Computed values

Compound	Symmetry	System	Functional	Result
Ca-Ag compound Ca₂Ag₃	P3̄m1	-	PET-MAD-S 1.6 (machine-learned potential)	lowest q = 0 optical phonon frequency ν_opt (minus sign if imaginary) 64.16 cm⁻¹
indium aluminum phosphide InAlP₂	P3m1	2 GPa	GFN1-xTB (tight binding)	lowest q = 0 optical phonon frequency ν_opt (minus sign if imaginary) 48.12 cm⁻¹
indium carbide In₂C	P6₃/mmc	-	PET-MAD-S 1.6 (machine-learned potential)	lowest q = 0 optical phonon frequency ν_opt (minus sign if imaginary) 35.76 cm⁻¹
Mn₂GaC MAX phase	-	-	PET-OMat-S (machine-learned potential)	lowest q = 0 optical phonon frequency ν_opt (minus sign if imaginary) 85.07 cm⁻¹
HfO2	Pca21	-	GGA-PBEsol	lowest q = 0 optical phonon frequency ν_opt (minus sign if imaginary) 120.0 cm⁻¹
Sc2Te	I4/mmm	-1.5% biaxial strain in the (001) plane	r²SCAN	lowest q = 0 optical phonon frequency ν_opt (minus sign if imaginary) 90.97 cm⁻¹
Ca-Pt compound Ca₄Pt	Pm3̄m	-	PET-OMat-S (machine-learned potential)	lowest q = 0 optical phonon frequency ν_opt (minus sign if imaginary) 61.05 cm⁻¹
Pt-Ag-Cu-Al compound PtAg₂CuAl₄	P3m1	-	r²SCAN	lowest q = 0 optical phonon frequency ν_opt (minus sign if imaginary) 27.14 cm⁻¹
strontium calcium oxide SrCa₅O₆	C2/m	-	GGA-PBEsol	lowest q = 0 optical phonon frequency ν_opt (minus sign if imaginary) 150.9 cm⁻¹; average high-frequency dielectric constant 3.864; lattice thermal conductivity (κ_xx + κ_yy + κ_zz)/3 at 300 K 7.857 W m-1 K-1; orientation-averaged phonon thermal conductivity at 300 K for isotopically pure material 7.931 W m-1 K-1; directionally averaged long-wavelength refractive index 1.966
barium scandium titanium oxide Ba₂ScTiO₆	Fm3̄m	-	SevenNet-l3i5 (machine-learned potential)	lowest q = 0 optical phonon frequency ν_opt (minus sign if imaginary) 108.5 cm⁻¹
Ag₂InAlS₂Se₂	P1	-	HSE	lowest q = 0 optical phonon frequency ν_opt (minus sign if imaginary) 34.99 cm⁻¹
Zr-Ag-Al compound ZrAgAl	P6̄m2	uniaxial strain ∥ [0001]: -1.5%	MACE-MPA-0 (machine-learned potential)	lowest q = 0 optical phonon frequency ν_opt (minus sign if imaginary) 93.39 cm⁻¹